Calculated properties

AgSbO₃ (C2/m, No. 12) was studied in PET-OMAD-S (machine-learned potential), where its unit cell volume equals 282.0 Å³ and its number of formula units Z equals 4.
Within DFT (r2SCAN), CdTlAsSe (R3m, No. 160) is found to have a unit cell volume (hexagonal axes, Z = 3) of 359.2 Å³.
Within DFT (r2SCAN), ScHfFe₂ (Fm-3m, No. 225) is found to have a unit cell volume (Z = 4) of 255.2 Å³.
rock-salt RbH (Fm-3m) was studied in DFT (r2SCAN), where its unit cell volume (8 atoms) equals 216.9 Å³.
C10H10Br4N2Zn (P21/c) was studied in HSE06+D3(BJ), where its unit cell volume (108 atoms) equals 1461 Å³.
Within hybrid DFT (HSE06), Mg₂Nb₂O₇ (C2/m, No. 12) is found to have a unit cell volume of 296.4 Å³ and a number of formula units Z of 2.
ScNbO₄ (I4₁/a, No. 88) was studied in MACE-MPA-0 (machine-learned potential), where its unit cell volume equals 272.9 Å³ and its number of atoms in the cell equals 24.
PtRu₅Al₆ (Cmmm, No. 65) was studied in DFT (PBEsol), where its unit cell volume equals 317.9 Å³, its number of formula units Z equals 2 and its volume per atom equals 13.25 Å³.
BaIn₂ (P4/nmm, No. 129) was studied in RPBE, where its unit cell volume equals 222.0 Å³ and its number of formula units Z equals 2.
CaIrZn₂ (Cmcm, No. 63) was studied in PET-OMat-S (machine-learned potential), where its unit cell volume equals 311.5 Å³, its number of atoms in the cell equals 16 and its volume per atom equals 19.47 Å³.
WAlN₂ (P3m1, No. 156) was studied in vdW-DF-cx, where its unit cell volume equals 44.35 Å³ and its number of atoms in the cell equals 4.
Within DFT (r2SCAN), CrB-type HfAl (Cmcm) is found to have a unit cell volume (8 atoms) of 150.2 Å³.
Within DFT (PBEsol), Au5Cu (P4/mmm) is found to have a unit cell volume of 96.44 Å³, a number of atoms in the cell of 6 and a volume per atom of 16.07 Å³.
ReMnIr₆ (P4/mmm, No. 123) was studied in DFT (r2SCAN), where its unit cell volume equals 113.2 Å³, its number of formula units Z equals 1 and its volume per atom equals 14.15 Å³.
Sc₂SbTe (R3m, No. 160) was studied in DFT (PBEsol), where its unit cell volume (hexagonal axes) equals 296.7 Å³ and its number of atoms in the cell equals 12.
Within DFT (PBE), IrRuRh₃NiAl₆ (Fmmm, No. 69) is found to have a unit cell volume of 1281 Å³, a number of atoms in the cell of 96 and a volume per atom of 13.34 Å³.
Al₃B₃N₄P₂ (Amm2, No. 38) was studied in PET-OMat-S+D3(BJ) (machine-learned potential), where its unit cell volume (Z = 2) equals 317.5 Å³.
Within DFT (PBE), Cu2ZrSi (Fm-3m) is found to have a unit cell volume of 235.2 Å³ and a number of atoms in the cell of 16.
beta-Y₂Si₂O₇ was studied in DFT (PBE), where its unit cell volume (22 atoms) equals 293.2 Å³.
Within DFT (PBEsol), Pb₂Y₂ZnW₂O₁₂ (R-3, No. 148) is found to have a unit cell volume (hexagonal axes, 57 atoms) of 711.1 Å³.
AgMgZn (Cmcm, No. 63) was studied in DFT (LDA), where its unit cell volume equals 401.2 Å³ and its number of formula units Z equals 8.
HfGeSi₂O₈ (P1, No. 1) was studied in DFT (PBEsol), where its unit cell volume equals 239.5 Å³, its number of atoms in the cell equals 24 and its volume per atom equals 9.978 Å³.
Fe3Co4PtPd4 (Pmm2) was studied in EAM (force field), where its unit cell volume (12 atoms) equals 154.4 Å³ and its volume per atom equals 12.86 Å³.
Sr₂PbO₂S₂ (C2/m, No. 12) was studied in DFT (PBEsol), where its unit cell volume (14 atoms) equals 287.3 Å³.